Simulation summary

With r2SCAN+rVV10, we obtain for barium chromium sulfide (Ba3CrS5) (space group #193) a density of electronic states at εF of 0.065 per eV per atom.
With r2SCAN, we obtain for Ca2Ag2Sn3 (space group Cmcm) a density of electronic states at εF of 0.35 per eV per atom.
Calculations on Sc2HfCu3 (space group Cmmm) with r2SCAN yield a density of electronic states at εF of 0.76 per eV per atom.
With r2SCAN, we obtain for intermetallic HfRu4Sn3 (space group #139) a density of electronic states at εF of 0.21 per eV per atom.
With r2SCAN, we obtain for SnIrRhLaP (space group #129) a density of electronic states at εF of 0.38 per eV per atom.
With r2SCAN, we obtain for HfNbMn (space group I4mm) a density of electronic states at εF of 0.85 per eV per atom.
With r2SCAN, we obtain for praseodymium cobalt silicide (PrCoSi) (space group #129) a density of electronic states at εF of 0.31 per eV per atom.
Calculations on ordered AuIn0.8Ga0.2 (space group #1) with r2SCAN yield a density of electronic states at εF of 0.33 per eV per atom.
Calculations on Li3La3InSi2 (space group P-62m) with r2SCAN yield a density of electronic states at εF of 0.28 per eV per atom.
With r2SCAN, we obtain for ScCo3P2 (space group C2/m) a density of electronic states at εF of 0.34 per eV per atom.
Calculations on zirconium iridium nitride (Zr6IrN4) (space group #63) with r2SCAN yield a density of electronic states at εF of 0.37 per eV per atom.
With r2SCAN, we obtain for intermetallic ScTi2Ga2 (space group #127) a density of electronic states at εF of 0.95 per eV per atom.